First-principles data

We ran r²SCAN+U on MgMn2GaO6 [P1] and found that its d_NN(Mn–O) is 1.86 angstrom, its d_NN(Ga–O) is 1.89 angstrom and its d_NN(Mg–O) is 1.99 angstrom.
We ran r2SCAN on TaPt5 [Cmmm] and found that its reflectance at 450 nm is 63 %, its reflectance at 550 nm is 58 %, its reflectance at 633 nm is 62 % and its reflectance at 650 nm is 61 %.
We ran r²SCAN+U on triclinic Li₂MnV(PO₄)₂F₂ [P1̄, #2] and found that its maximum integrated spin magnetization within an atomic sphere is 3.39 Bohr magnetons.
When hexagonal TaNbInC (112̄0) [P6̄m2, #187] (4.7 Å thin film) is calculated with r²SCAN+SOC (remark: doubtful: it includes the strain energy of another functional's geometry), the γ_surf is 2.26 J/m^2.
We ran r2SCAN on NiSnAs [Pmn21] and found that its DOS at E_F with SOC is 0.29 per eV per atom.
We ran r²SCAN+rVV10 on cubic Fr₂LuAgBr₆ [Fm3̄m, #225] and found that its occupation n_4d per Ag atom is 9.9, its occupied Ag 4d band centre relative to the VBM is -1.89 eV, its occupation n_5d per Lu atom is 1.8, its occupation n_4f per Lu atom is 14, its occupied Lu 4f band centre relative to the VBM is -3.87 eV and its occupation n_4p per Br atom is 5.5.
When tetragonal ordered Mg₀.₅Zn₀.₅Se₀.₂₅Te₀.₇₅ [P4̄m2, #115] (applied [100]–[001] shear of +1.5%) is calculated with r²SCAN+SOC, the ΔE vs. the undeformed cell is 0.464 meV atom⁻¹ and the shear stress τ is 0.337 GPa.
When monoclinic Mg₃Pd₆Ag₂Au [C2/m, #12] (ε_biax = -0.8% in the (001) plane) is calculated with r2SCAN (remark: without LO-TO splitting), the highest-frequency Γ mode without LO–TO splitting is 249 cm⁻¹.
When a neutral Y vacancy in Y4ScRu5 [P4/mmm] (site 2g at 0 0 0.19, Y-rich) is calculated with r2SCAN, the ΔE_f without atomic relaxation is 5.20 eV.
When monoclinic Sc₃Te₄ (001) [C2/m, #12] (18.8 Å thin film) is calculated with r2SCAN, the mean NN distance is 2.840 angstrom, the extent of the slab's atomic coordinates along the surface normal is 18.48 angstrom and the minimum interatomic distance is 2.660 angstrom.
When orthorhombic CrPdAs [Pnma, #62] is calculated with r2SCAN, the net magnetization is 0.79 T and the spin polarization ratio at the Fermi level is 3 %.
We ran PBEsol on monoclinic NiPtGeO₆ [Cm, #8] (remark: doubtful: it includes the strain energy of another functional's geometry) and found that its mixing energy relative to Ni₂GeO₆ and Pt₂GeO₆ in the C2/m structure is 9.687 meV atom⁻¹.
We ran MACE-MPA-0 (machine-learned potential) on monoclinic Pb₂Ge₃C [Cm, #8] (4 GPa) and found that its volume is 22.8 Å3/atom.
We ran r²SCAN+U on monoclinic MnFe₂(PO₄)₃ [Pm, #6] and found that its E_form is -2.24 eV/atom.
When InGa3P2Sb2 [R3m] is calculated with PBEsol, the softest optical mode frequency at q = 0 (negative if unstable) is 27.62 cm⁻¹.
When tetragonal RuPdNi₂ [P4/mmm, #123] is calculated with r2SCAN (remark: doubtful: a missing or small moment may come from starting with too little spin, or none), the E_form is 0.25 eV/atom.